Calculated properties

| Formula | Symmetry | Theory | Remark | Result |
|---|---|---|---|---|
| U2Co2Ga | P4/mbm | PET-OMat-S (machine-learned potential) | - | volume of the unit cell 169.9 Å³; number of formula units Z 2 |
| RbKH2Cl4 | I422 | r²SCAN+D4 | - | unit-cell volume 392.2 Å³; number of formula units Z 2 |
| TiPb2NbO6 | Pmm2 | MS2 | - | cell volume V 129.3 Å³; number of formula units Z 1 |
| MnNb2O6 (manganese(II) niobate) | Pbcn | r²SCAN+D4 | - | unit cell volume 417.6 Å³; number of atoms in the cell 36; volume per atom 11.60 Å³ |
| ZrNb5N6 | Cmmm | DFT-PBE | - | volume of the unit cell (24 atoms) 264.3 Å³ |
| Ca3Pd3H2 | P4/mmm | DFT-r2SCAN | - | volume of the conventional unit cell 134.3 Å³; number of atoms in the cell 8 |
| Y6AlSi2 | Immm | DFT-r2SCAN | - | cell volume V (36 atoms) 939.2 Å³; volume per atom 26.09 Å³ |
| Ti2RhGe2 | P4/mbm | DFT-r2SCAN | - | unit-cell volume (Z = 2) 154.7 Å³ |
| CsAcSeTe | R3m | optB88-vdW | - | cell volume V (hexagonal axes) 503.2 Å³; number of atoms in the cell 12 |
| SrLa2NiTe5 | Cm | DFT-r2SCAN | - | cell volume V 598.3 Å³; number of formula units Z 2; volume per atom 33.24 Å³ |
| PtNiAl2 | Fm-3m | HSE03 | - | unit cell volume (Z = 4) 210.6 Å³ |
| CuZnSe2 | Pmc21 | DFT-PBE | - | unit cell volume 177.8 Å³; number of atoms in the cell 8; volume per atom 22.22 Å³ |
| CuScZrSe4 | Imma | DFT-PBE | - | volume of the unit cell (28 atoms) 661.1 Å³ |
| AlAgCu4 | F-43m | DFT-HSE06 | - | unit cell volume 329.1 Å³; number of formula units Z 4 |
| Y2V3Ge4 | P21/c | DFT-r2SCAN | - | volume of the conventional unit cell (Z = 2) 318.2 Å³ |
| NiCu | Amm2 | DFT-HSE06 | doubtful | unit cell volume 143.7 Å³; number of atoms in the cell 12; volume per atom 11.98 Å³ |
| RbTlI2 | P4/mmm | r²SCAN+rVV10 | - | unit cell volume (4 atoms) 180.4 Å³ |
| Mo3Si4 | I4/mmm | DFT-r2SCAN | - | cell volume (14 atoms) 191.5 Å³ |
| CdSiN2 | I-4m2 | LAK | - | conventional cell volume (Z = 2) 160.2 Å³; volume per atom 20.03 Å³ |
| NaBiTi2O6 (BNT) | C2/c | HISS | - | cell volume V (Z = 4) 627.9 Å³ |
| BaSrPdGa | R3m | vdW-DF | doubtful: it relaxed to a cell whose proportions differ from the given one's by over 8% | cell volume V (hexagonal axes, Z = 3) 442.7 Å³ |
| Li2Be2SbAs | P-4m2 | DFT-r2SCAN | - | conventional cell volume 91.50 Å³; number of formula units Z 1; volume per atom 15.25 Å³ |
| Ga2TeSe | P-3m1 | PBE+D4 | - | unit-cell volume 216.7 Å³; number of formula units Z 2; volume per atom 27.09 Å³ |
| CuCoMnF6 | Pc | r²SCAN+U | - | volume of the conventional unit cell 399.2 Å³; number of atoms in the cell 36 |
| SrSnS2 | R-3m | DFT-PBEsol | - | cell volume V (hexagonal axes, Z = 3) 306.8 Å³; volume per atom 25.57 Å³ |
| HoBi2O4Cl | P4/mmm | DFT-r2SCAN | - | unit-cell volume 132.8 Å³; number of atoms in the cell 8; volume per atom 16.60 Å³ |
| Pt7ZnGe2 | I4/mmm | DFT-r2SCAN | - | unit cell volume (Z = 2) 317.4 Å³ |
| Hf3Nb2Cr3N8 | Pm | CHGNet 0.3.0 (machine-learned potential) | - | cell volume (Z = 1) 166.4 Å³; volume per atom 10.40 Å³ |
| TiNbCu8 | P4/m | DFT-PBEsol | - | unit-cell volume (10 atoms) 124.0 Å³ |
| Sr2Pt3AuSn4 | P-4m2 | DFT-r2SCAN | - | unit cell volume 235.9 Å³; number of formula units Z 1 |
| FeB-type hafnium monosilicide | - | DFT-PBE | - | unit-cell volume (Z = 4) 137.9 Å³ |
| CaCl2-type platinic oxide | - | SevenNet-l3i5 (machine-learned potential) | - | unit cell volume 67.17 Å³; number of formula units Z 2 |